Calculated properties

| formula | symmetry | theory | result |
|---|---|---|---|
| Sr2YNbO6 | I4mm | r²SCAN | unit cell volume (Z = 2) 292.6 Å³ |
| In2GaAlP3Sb | Cm | HISS | unit-cell volume 393.1 Å³; number of atoms in the cell 16; volume per atom 24.57 Å³ |
| YNiO3 | R-3c | MACE-MPA-0 (machine-learned potential) | unit cell volume (hexagonal axes) 329.1 Å³; number of atoms in the cell 30 |
| ThAsNSe2 | P21/m | r²SCAN | unit-cell volume (Z = 2) 235.2 Å³; volume per atom 23.52 Å³ |
| MgHgIrCu3 | R3m | BEEF-vdW | cell volume (hexagonal axes, 18 atoms) 282.5 Å³ |
| RbTa2Se4 | P-6m2 | GGA-PBE | conventional cell volume (14 atoms) 376.5 Å³ |
| Hf2Ru5N7 | C2/m | PET-OMAD-S (machine-learned potential) | volume of the unit cell (Z = 2) 278.5 Å³ |
| Li6B5C7 | P-62m | GGA-PBE | cell volume 135.2 Å³; number of atoms in the cell 18 |
| 4H-Ge | P63/mmc | SOGGA | cell volume V (8 atoms) 179.8 Å³ |
| Y2PtZn16 | R3m | r²SCAN | conventional cell volume (hexagonal axes, Z = 3) 881.8 Å³; volume per atom 15.47 Å³ |
| AlGeTe | R-3m | r²SCAN+rVV10 | cell volume (hexagonal axes, Z = 6) 506.9 Å³ |
| Ca2Ni | Pnma | MACE-MPA-0 (machine-learned potential) | unit cell volume (Z = 4) 350.1 Å³; volume per atom 29.18 Å³ |
| CsCrS2 | R-3m | GGA-PBEsol | unit cell volume (hexagonal axes, 12 atoms) 263.6 Å³ |
| Rb2Th(SH)2S2 | C2/m | r²SCAN+rVV10 | unit cell volume (18 atoms) 459.7 Å³; volume per atom 25.54 Å³ |
| iron metagermanate | P-1 | r²SCAN+U | cell volume (Z = 2) 114.6 Å³ |
| LaNb2Si2C | P4/mmm | MACE-MPA-0 (machine-learned potential) | cell volume V (6 atoms) 106.1 Å³ |
| Sc2HgS2Te2 | R3m | LDA | volume of the unit cell (hexagonal axes) 570.8 Å³; number of atoms in the cell 21 |
| Al2SbBi | Pm | GGA-PBEsol | cell volume V (Z = 1) 122.4 Å³ |
| magnesium hexafluorotitanate | R-3 | r²SCAN | volume of the unit cell (hexagonal axes) 317.5 Å³; number of formula units Z 3 |
| CdHgZnTe3 | P3m1 | PBE+D3(BJ) | unit cell volume 200.7 Å³; number of formula units Z 1; volume per atom 33.45 Å³ |
| RbKNaSb | P-3m1 | GGA-PBEsol | conventional cell volume (Z = 2) 307.6 Å³ |
| 8H-SiC | P63mc | GGA-PBEsol | conventional cell volume (Z = 8) 165.6 Å³ |
| copper gallium oxide | P4/mmm | PBE+rVV10L | unit cell volume (4 atoms) 41.18 Å³; volume per atom 10.29 Å³ |
| Zr2TiSe6 | P-3m1 | optB88-vdW | cell volume 223.6 Å³; number of formula units Z 1 |